Computed values

According to r2SCAN, La3BeInS7 (P63) has a frequency of the most intense IR-active phonon of 459 1/cm, a maximum IR mode intensity of 1054 km/mol, a ΣI_IR of 6788 km/mol and a maximum polar-mode LO frequency ωLO of 495 1/cm.
At the r²SCAN+U and HSE06 level, ScVO₃ (R-3) shows a frequency of the most intense IR-active phonon of 422 1/cm, a maximum IR mode intensity of 2042 km/mol, a ΣI_IR of 5544 km/mol and a maximum polar-mode LO frequency ωLO of 729 1/cm.
At the r2SCAN level, cubic Li₃Bi shows a frequency of the most intense IR-active phonon of 155 1/cm, a maximum IR mode intensity of 1528 km/mol, a ΣI_IR of 1561 km/mol and a maximum polar-mode LO frequency ωLO of 317 1/cm.